Calculated properties

* FeCoAl12 [Amm2]: r2SCAN meta-GGA C_V at 50 K 41 J/(mol K), C_V at 100 K 144 J/(mol K), C_V at 200 K 265 J/(mol K), C_V at 298 K 305 J/(mol K), C_V at 600 K 337 J/(mol K), C_V at 1000 K 344 J/(mol K)
* monoclinic Sr2SiTe2Se2 [P2_1/m, no. 11]: r2SCAN+rVV10 C_V at 50 K 83.3 J/(mol K), C_V at 100 K 128.1 J/(mol K), C_V at 200 K 156.1 J/(mol K), C_V at 298 K 165.2 J/(mol K), C_V at 600 K 172.2 J/(mol K), C_V at 1000 K 173.6 J/(mol K)